Calculated properties

a-IGZO (Zn:In:Ga = 46:35:19) by r2SCAN+rVV10 (remark: a learned potential made the glass) -> Cahill-Pohl minimum thermal conductivity at 300 K 0.92 W/(m K), Cahill–Pohl κ_min(T → ∞) 1.0 W/(m K), longitudinal wave velocity 5.01 km/s, transverse speed of sound 2.49 km/s
tetragonal SrPdRuGe2 (I-4m2, no. 119), neutral Ge vacancy, 25-site supercell by HSE06 hybrid DFT -> D(E) averaged from about 0.4 eV below to about 0.4 eV above E_F 0.351 states/eV per atom
orthorhombic PtGeTe (Pca21, no. 29) by Boltzmann transport in two models of scattering (r2SCAN's bands fitted to HSE06's, with spin-orbit coupling) -> two-signed Seebeck coefficient S (T = 600 K) 0.0 uV/K
a-Ti-Al-O (cation ratio Ti:Al = 60:40) by r2SCAN+rVV10 (remark: a learned potential made the glass) -> harmonic heat capacity at 100 K 0.229 J/(g K), harmonic heat capacity at 150 K 0.388 J/(g K), harmonic heat capacity at 200 K 0.522 J/(g K), harmonic heat capacity at 250 K 0.627 J/(g K), harmonic heat capacity at 300 K 0.708 J/(g K), harmonic heat capacity at 400 K 0.815 J/(g K)
triclinic Eu3UO7 (P-1, no. 2) by HSE06 hybrid DFT -> theoretical smallest valence-to-conduction band separation at the same k-point 0.11 eV
CaSi(BO3)2 (R-3), N on O's site by DD-RSH-CAM -> trap level E_t − E_v (+1/0) 2.81 eV, trap depth E_c − E_t (+1/0) 7.45 eV, trap level E_t − E_v (0/−1) 5.20 eV, trap depth E_c − E_t (0/−1) 5.07 eV
tetragonal Pt4Ni3Sn (I4/mmm, no. 139), treated as non-magnetic by HISS -> theoretical electronic band gap 0.00 eV
ZnH2SBr2 (Cmc21) by r2SCAN+rVV10 shifted to the HSE06 gap -> long-wavelength refractive index 1.88, electronic dielectric constant 3.53, refractive index at 589 nm 1.93, long-wavelength birefringence 0.089, double refraction for 589 nm light 0.101, Abbe number (ν_d) 24
CdxZn1−xSe (x = 0.371) (F-43m, no. 216), randomly substituted solid solution by r2SCAN+rVV10 -> mean Cd–Se NN distance 2.62 Å, mean Zn–Se NN distance 2.46 Å
amorphous La-doped TiO2 (8 cation % La) by r2SCAN+rVV10 (remark: a learned potential made the glass) -> harmonic heat capacity at 100 K 0.228 J/(g K), harmonic heat capacity at 150 K 0.368 J/(g K), harmonic heat capacity at 200 K 0.480 J/(g K), harmonic heat capacity at 250 K 0.565 J/(g K), harmonic heat capacity at 300 K 0.627 J/(g K), harmonic heat capacity at 400 K 0.707 J/(g K)
monoclinic Ba2SnTe3 (C2/c, no. 15), hole transport by r2SCAN + SOC -> maximum PF/τ at 300 K 18 ×10¹⁰ W/(m K² s), maximum PF/τ at 600 K 21 ×10¹⁰ W/(m K² s), maximum PF/τ at 900 K 19 ×10¹⁰ W/(m K² s)
2H-NbSe2, +4.5% biaxial strain parallel to (0001), zero out-of-plane strain by r2SCAN+D3(BJ) -> average nearest-neighbor distance 2.639 Å, min. Se–1NN distance 2.639 Å, first-shell Se bond distance (max.) 2.639 Å
rhombohedral KPrS2(10-14) grown on cubic TaRuSb(100) by r2SCAN+rVV10 -> work per unit area to separate the interface into two free surfaces 1.53 J m⁻², shortest interatomic distance across the interface 2.55 Å, interface dipole -1.33 eV
orthorhombic La4BiAs3 (Pmmm, no. 47) by r2SCAN+rVV10 -> density of states at the Fermi level 0.045 per eV per atom
lead-tin yellow type I (Pb2SnO4) (P42/mbc, no. 135), at a temperature of 300 K by r2SCAN meta-GGA -> phonon frequency at 50% of cumulative κ_lat (grain size 100 nm) 43 1/cm, phonon frequency at 90% of cumulative κ_lat (grain size 100 nm) 277 1/cm
YIrIn4Ga (P4/mmm) by r2SCAN meta-GGA -> bulk resistivity times mean free path along the axis where the product is largest 22.9 ×10⁻¹⁶ Ω m²
trigonal Mg2NiO3 (P-3m1, no. 164), at a temperature of 600 K by r2SCAN+U -> phonon frequency at 50% of cumulative κ_lat (grain size 100 nm) 201 1/cm, phonon frequency at 90% of cumulative κ_lat (grain size 100 nm) 410 1/cm
LaRhIn5 (P4/mmm) by r2SCAN meta-GGA -> atomic volume 24.2 Å3/atom
tetragonal Sr2Ni3ZnAs4 (P-4m2, no. 115) by r2SCAN meta-GGA -> unscreened Drude plasma energy 3.56 eV, smallest principal Drude plasma energy ħω_p 2.37 eV, lowest plasmon energy 15.29 eV, solar absorptivity of the opaque material 49 %, visible light transmission (VLT) through a 10 nm film 55 %, spectral width of the hyperbolic regime 0.00 eV
B2 PdCu by r2SCAN meta-GGA -> TCR at 300 K 0.36 % per K, 77 K resistivity 0.62 μΩ cm, resistivity of a 8 nm nanowire along the most favorable of the three axes at 300 K 22 μΩ cm, electronic mean free path λ at T = 300 K weighted by contribution to the current 35 nm, Drude lifetime τ_D at T = 300 K 37 fs, electronic heat conductivity λ_e at 300 K by the Wiedemann–Franz–Lorenz law 200 W/(m K)
trigonal SrBaCu2As2 (P-3m1, no. 164) by r2SCAN meta-GGA -> K_0 61 GPa
KCoNpS3 (P21/m) by r2SCAN meta-GGA -> average Bader charge of K 0.84 e, average Bader charge of Co 0.66 e, average Bader charge of Np 1.96 e, average Bader charge of S -1.15 e
orthorhombic Cu5P (Cmmm, no. 65) by r2SCAN meta-GGA (remark: metallic, and in good metals electrons carry most of the heat) -> bulk/shear modulus ratio 3.05, longitudinal wave velocity 5.18 km/s, transverse sound velocity 2.48 km/s, average sound velocity 2.79 km/s, θ_D 366 K, minimum lattice thermal conductivity κ_min 1.1 W/(m K)
orthorhombic CaLa2Ni2 (Cmmm, no. 65) by r2SCAN meta-GGA -> second-order elastic constant C44 10.7 GPa, second-order elastic constant C55 11.3 GPa, second-order elastic constant C66 19.3 GPa
Co7B3 (P63mc) by r2SCAN + SOC -> magnetic hardness parameter κ 0.43, theoretical (BH)_max 283 kJ/m³, spin part of the magnetisation 1.23 T
rhombohedral CsPb2Po(CO3)F (R3m, no. 160) by HSEsol -> atomic volume 24.0 Å3/atom
V4WCr (P4/mmm) by SevenNet-l3i5 (machine-learned potential) -> lowest ω_opt(Γ) (< 0 if imaginary) 71.73 1/cm
trigonal Ti3SBr7 (P3m1, no. 156) by HSE06 hybrid DFT -> maximum magnitude of the atomic-sphere moment μ(Ti) 0.83 μB
Sn4GeTe5 (I4) by r2SCAN+rVV10 -> formation energy from the elements -0.23 eV/atom
Y4HfN5 (C2/m), (31-2) surface by r2SCAN meta-GGA -> surface energy σ 1.22 J m⁻²
thortveitite-type In2Ge2O7, (100) plane strained biaxially by -1.2% by vdW-DF-cx -> elastic strain energy 1.788 meV/atom, ⟨σ_∥⟩ (tension positive) -1.916 GPa
rhombohedral IrSF (R3m, no. 160) by r2SCAN+rVV10 -> average QTAIM atomic volume of Ir 15.8 Å3, average QTAIM atomic volume of S 18.8 Å3, average QTAIM atomic volume of F 12.7 Å3